Simulation summary

formula; space group; functional; onset of fast impact ionization (II) by conduction electrons in one-shot GW [eV]; calculated G0W0 band gap used for the impact ionization rates [eV]; G0W0 electron lifetime at 15 eV above the CBM [fs]
HgP2; P-3m1; G₀W₀@r²SCAN; 3.74; 0.64; 0.46